DFT results

H12CrP4Cl2I [C2/m, #12] was studied in PET-OMat-S (machine-learned potential), where its unit cell volume (40 atoms) equals 796.9 Å³ and its volume per atom equals 19.92 Å³. MgCd4Se2Te3 [R3m] was studied in vdW-DF2, where its unit cell volume (hexagonal axes) equals 1073 Å³ and its number of atoms in the cell equals 30. Within DFT-r2SCAN, InS [P63/mmc] is found to have a unit-cell volume of 90.02 Å³ and a number of formula units Z of 2. Within r²SCAN+rVV10, AuCs3Po [P6_3/m, #176] is found to have a unit cell volume (Z = 2) of 477.2 Å³. Within DFT-r2SCAN, Ir3VHf2 [R-3m, #166] is found to have a unit cell volume (hexagonal axes) of 293.4 Å³, a number of atoms in the cell of 18 and a volume per atom of 16.30 Å³. Within PET-MAD-S 1.6 (machine-learned potential), SnAgTlFCl5 [Imm2, #44] is found to have a unit cell volume (18 atoms) of 513.4 Å³ and a volume per atom of 28.52 Å³. Within DFT-PBEsol, ordered Zr0.25Ti0.75N [Cmmm, #65] is found to have a volume of the unit cell of 159.2 Å³, a number of atoms in the cell of 16 and a volume per atom of 9.950 Å³. Within r²SCAN+D3(BJ), Hf5ZrS2Se10 [P1] is found to have a volume of the conventional unit cell of 445.2 Å³ and a number of atoms in the cell of 18. Within r²SCAN+U+rVV10, NbCrO5 [P4/n, #85] is found to have a cell volume of 178.1 Å³ and a number of formula units Z of 2. Within DFT-PBEsol, KCaSb [P4/nmm] is found to have a cell volume V (6 atoms) of 227.9 Å³. Within SCAN, BiAgRb2Cl6 [Fm-3m, #225] is found to have a volume of the unit cell (40 atoms) of 1223 Å³. PdCs2ClF3 [Amm2, #38] was studied in DFT-r2SCAN, where its volume of the conventional unit cell (14 atoms) equals 366.1 Å³.